Simulation summary

formula & space group & theory & remark & result \\
\hline
Cu$_2$CdSiSe$_3$Te & Cm & PBEsol & - & unit cell volume (16 atoms) 370.9 Å³; volume per atom 23.18 Å³ \\
Pb$_2$PdHgO$_4$ & P4/mmm & PBEsol & - & volume of the unit cell 142.1 Å³; number of atoms in the cell 8 \\
AgCu$_2$AsSe$_4$ & P$\bar{4}$2m & PBEsol & - & cell volume V 159.1 Å³; number of atoms in the cell 8; volume per atom 19.88 Å³ \\
Ba$_3$ZnIn$_2$ & Cmmm & r²SCAN & - & cell volume 445.0 Å³; number of atoms in the cell 12 \\
LaScB$_4$C$_4$ & P4/m & PBEsol & - & cell volume (10 atoms) 102.6 Å³ \\
AuSn$_4$ & P4/mcc & PBE & - & unit-cell volume (Z = 2) 260.9 Å³ \\
BaCa$_2$Al & P2$_1$/m & r²SCAN & - & unit cell volume (Z = 2) 322.0 Å³; volume per atom 40.26 Å³ \\
RhCoRu2Ni2 & Cm & HSE06 & doubtful & conventional cell volume 306.0 Å³; number of atoms in the cell 24 \\
SnSSe & R3m & optB88-vdW & - & volume of the unit cell (hexagonal axes, Z = 3) 220.2 Å³ \\
orthorhombic NdCoO$_3$ & - & r²SCAN & - & cell volume (Z = 4) 215.2 Å³ \\
Cd$_5$HgTe$_6$ & P31m & r²SCAN & - & unit cell volume 424.0 Å³; number of formula units Z 1; volume per atom 35.33 Å³ \\
AlGa$_2$B$_3$P$_6$ & Cm & PBE & - & unit cell volume 387.2 Å³; number of formula units Z 2; volume per atom 16.13 Å³ \\